Simulation summary

Crystal	Space group	Case	Theory	Result
tetragonal LiCmCl₄	No. 88	-	r2SCAN	average partial charge on lithium by Bader partitioning 0.91 e; Bader partial charge averaged over Cm sites 2.11 e; average partial charge on chlorine by Bader partitioning -0.75 e
Ni2Sn3	-	(0001) film, about 11 Å thick, with Pd for the outermost Ni	HSE06	mean density of states in a window of roughly ±0.2 eV centred on EF 0.420 states/eV per atom